Formula; Symmetry; Method; Remark; Result
orthorhombic intermetallic Ca₆Ag₂In; #71; DFT-r2SCAN; -; "elastic constant (C11) 48.1 GPa; elastic constant (C12) 22.3 GPa; elastic constant (C13) 20.9 GPa; elastic constant (C22) 41.9 GPa; elastic constant (C23) 14.3 GPa; elastic constant (C33) 49.2 GPa"
tetragonal Sr₄CuZnW₂O₁₂; #83; DFT-r2SCAN; -; elastic constant (C16) 7.5 GPa
monoclinic intermetallic La₃Cu₂Zn₄; #12; DFT-r2SCAN; -; elastic constant (C46) -1.2 GPa
hexagonal beryllium sulfide BeS; #186; DFT-r2SCAN; -; "elastic constant (C11) 197 GPa; elastic constant (C12) 56.2 GPa; elastic constant (C13) 39.0 GPa; elastic constant (C33) 215 GPa; elastic constant (C44) 62.2 GPa"
monoclinic intermetallic Ni₆CuZn₂; #12; DFT-r2SCAN; -; elastic constant (C46) -3.9 GPa
tetragonal Sr₂Cu₂SeSF₂; #99; DFT-r2SCAN; -; "elastic constant (C11) 136 GPa; elastic constant (C12) 31.1 GPa; elastic constant (C13) 50.9 GPa; elastic constant (C33) 94.2 GPa; elastic constant (C44) 37.2 GPa; elastic constant (C66) 24.1 GPa"
Y2Pt3Al5; Cmc21; DFT-r2SCAN; -; "elastic constant (C11) 224 GPa; elastic constant (C12) 89.1 GPa; elastic constant (C13) 97.7 GPa; elastic constant (C22) 197 GPa; elastic constant (C23) 80.9 GPa; elastic constant (C33) 164 GPa"
tetragonal intermetallic Zn₅Ga₄; #139; DFT-r2SCAN; elastically unstable; "elastic constant (C11) 50.4 GPa; elastic constant (C12) 75.8 GPa; elastic constant (C13) 53.2 GPa; elastic constant (C33) 151 GPa; elastic constant (C44) -17.8 GPa; elastic constant (C66) 14.4 GPa"
tetragonal Pd₂OCl₂; #141; DFT-r2SCAN; -; "elastic constant (C11) 106 GPa; elastic constant (C12) 26.6 GPa; elastic constant (C13) 41.0 GPa; elastic constant (C33) 69.8 GPa; elastic constant (C44) 9.8 GPa; elastic constant (C66) 4.8 GPa"
monoclinic KHg(SCN)₃; #11; DFT-r2SCAN; -; "elastic constant (C11) 22.4 GPa; elastic constant (C12) 6.9 GPa; elastic constant (C13) 4.2 GPa; elastic constant (C22) 20.1 GPa; elastic constant (C23) 10.4 GPa; elastic constant (C33) 29.0 GPa"
orthorhombic intermetallic CaZn; #62; DFT-r2SCAN; -; "elastic constant (C44) 19.1 GPa; elastic constant (C55) 12.1 GPa; elastic constant (C66) 27.0 GPa"
rankinite (Ca₃Si₂O₇); -; DFT-r2SCAN; -; "elastic constant (C44) 52.0 GPa; elastic constant (C55) 63.5 GPa; elastic constant (C66) 41.4 GPa; elastic constant (C15) 4.1 GPa; elastic constant (C25) -6.6 GPa; elastic constant (C35) 0.3 GPa"